Calculated properties

diarsenic trioxide (Pc) / r2SCAN+D4 / cell volume V (Z = 4): 286.2 Å³
LuTi2Ga4 (I4/mmm) / OFR2 / cell volume (14 atoms): 235.5 Å³
BaLaFe2O6 (P4/mmm) / r²SCAN / unit cell volume: 120.2 Å³ / number of formula units Z: 1
antiperovskite Co3SnC / GGA-PBEsol / volume of the conventional unit cell: 54.45 Å³ / number of atoms in the cell: 5